First-principles data

a-Ge<sub>23</sub>As<sub>29</sub>Se<sub>24</sub>S<sub>24</sub> | r²SCAN+rVV10 (remark: a learned potential made the glass; this method failed its lab check; its conductivities tend to be low) | Allen-Feldman thermal conductivity (100 K) 0.147 W/(m K) | Allen-Feldman thermal conductivity (150 K) 0.158 W/(m K) | Allen-Feldman thermal conductivity (200 K) 0.164 W/(m K) | Allen-Feldman thermal conductivity (250 K) 0.166 W/(m K) | Allen-Feldman thermal conductivity (400 K) 0.170 W/(m K) | Allen-Feldman thermal conductivity (500 K) 0.170 W/(m K)
a-Sb<sub>20</sub>Te<sub>20</sub>Se<sub>60</sub> | r²SCAN+rVV10 (remark: a learned potential made the glass; this method failed its lab check; its conductivities tend to be low) | Allen-Feldman thermal conductivity (600 K) 0.160 W/(m K)
a-Ge<sub>25</sub>Si<sub>22</sub>Se<sub>53</sub> | r²SCAN+rVV10 (remark: a learned potential made the glass; this method failed its lab check; its conductivities tend to be low) | Allen-Feldman thermal conductivity (100 K) 0.160 W/(m K) | Allen-Feldman thermal conductivity (150 K) 0.173 W/(m K) | Allen-Feldman thermal conductivity (200 K) 0.180 W/(m K) | Allen-Feldman thermal conductivity (250 K) 0.183 W/(m K) | Allen-Feldman thermal conductivity (400 K) 0.188 W/(m K) | Allen-Feldman thermal conductivity (500 K) 0.189 W/(m K)
amorphous 80.9HfO<sub>2</sub>·9.3La<sub>2</sub>O<sub>3</sub>·9.8SiO<sub>2</sub> | r²SCAN+rVV10 (remark: a learned potential made the glass; this method failed its lab check; its conductivities tend to be low) | Allen-Feldman thermal conductivity (600 K) 0.904 W/(m K)
a-Ge<sub>21</sub>Si<sub>40</sub>Te<sub>39</sub> | r²SCAN+rVV10 (remark: a learned potential made the glass; this method failed its lab check; its conductivities tend to be low) | Allen-Feldman thermal conductivity (600 K) 0.166 W/(m K)
a-As<sub>7</sub>Se<sub>93</sub> | r²SCAN+rVV10 (remark: a learned potential made the glass; this method failed its lab check; its conductivities tend to be low) | Allen-Feldman thermal conductivity (600 K) 0.133 W/(m K)
a-Si<sub>0.6</sub>Al<sub>0.4</sub>O<sub>1.518</sub>N<sub>0.188</sub> | r²SCAN+rVV10 (remark: a learned potential made the glass; this method failed its lab check; its conductivities tend to be low) | Allen-Feldman thermal conductivity (600 K) 1.27 W/(m K)
amorphous 90.5In<sub>2</sub>O<sub>3</sub>·9.5GeO<sub>2</sub> | r²SCAN+rVV10 (remark: a learned potential made the glass; this method failed its lab check; its conductivities tend to be low) | Allen-Feldman thermal conductivity (600 K) 0.890 W/(m K)
amorphous 42.7La<sub>2</sub>O<sub>3</sub>·16.2Nb<sub>2</sub>O<sub>5</sub>·29.1HfO<sub>2</sub>·12Bi<sub>2</sub>O<sub>3</sub> | r²SCAN+rVV10 (remark: a learned potential made the glass; this method failed its lab check; its conductivities tend to be low) | Allen-Feldman thermal conductivity (100 K) 0.373 W/(m K) | Allen-Feldman thermal conductivity (150 K) 0.496 W/(m K) | Allen-Feldman thermal conductivity (200 K) 0.584 W/(m K) | Allen-Feldman thermal conductivity (250 K) 0.645 W/(m K) | Allen-Feldman thermal conductivity (400 K) 0.738 W/(m K) | Allen-Feldman thermal conductivity (500 K) 0.766 W/(m K)
amorphous Si68H20N12 at 2.412 g/cm³ | r²SCAN+rVV10 (remark: a learned potential made the glass; this method failed its lab check; its conductivities tend to be low) | Allen-Feldman thermal conductivity (600 K) 0.741 W/(m K)
amorphous Al73Ge27 oxide | r²SCAN+rVV10 (remark: a learned potential made the glass; this method failed its lab check; its conductivities tend to be low) | Allen-Feldman thermal conductivity (600 K) 1.44 W/(m K)
amorphous Zn41Ga32In27 oxide | r²SCAN+rVV10 (remark: a learned potential made the glass; this method failed its lab check; its conductivities tend to be low) | Allen-Feldman thermal conductivity (600 K) 0.860 W/(m K)
a-(In<sub>2</sub>O<sub>3</sub>)<sub>0.562</sub>(SnO<sub>2</sub>)<sub>0.438</sub> | r²SCAN+rVV10 (remark: a learned potential made the glass; this method failed its lab check; its conductivities tend to be low) | Allen-Feldman thermal conductivity (100 K) 0.447 W/(m K) | Allen-Feldman thermal conductivity (150 K) 0.593 W/(m K) | Allen-Feldman thermal conductivity (200 K) 0.695 W/(m K) | Allen-Feldman thermal conductivity (250 K) 0.766 W/(m K) | Allen-Feldman thermal conductivity (400 K) 0.873 W/(m K) | Allen-Feldman thermal conductivity (500 K) 0.904 W/(m K)
amorphous 70ZnO·30SiO<sub>2</sub> | r²SCAN+rVV10 (remark: a learned potential made the glass; this method failed its lab check; its conductivities tend to be low) | Allen-Feldman thermal conductivity (100 K) 0.402 W/(m K) | Allen-Feldman thermal conductivity (150 K) 0.508 W/(m K) | Allen-Feldman thermal conductivity (200 K) 0.576 W/(m K) | Allen-Feldman thermal conductivity (250 K) 0.623 W/(m K) | Allen-Feldman thermal conductivity (400 K) 0.701 W/(m K) | Allen-Feldman thermal conductivity (500 K) 0.727 W/(m K)
a-Si<sub>0.53</sub>Al<sub>0.47</sub>O<sub>1.24</sub>N<sub>0.35</sub> | r²SCAN+rVV10 (remark: a learned potential made the glass; this method failed its lab check; its conductivities tend to be low) | Allen-Feldman thermal conductivity (600 K) 1.45 W/(m K)
amorphous Ta83Hf11Ti6 oxide | r²SCAN+rVV10 (remark: a learned potential made the glass; this method failed its lab check; its conductivities tend to be low) | Allen-Feldman thermal conductivity (100 K) 0.354 W/(m K) | Allen-Feldman thermal conductivity (150 K) 0.475 W/(m K) | Allen-Feldman thermal conductivity (200 K) 0.563 W/(m K) | Allen-Feldman thermal conductivity (250 K) 0.627 W/(m K) | Allen-Feldman thermal conductivity (400 K) 0.739 W/(m K) | Allen-Feldman thermal conductivity (500 K) 0.776 W/(m K)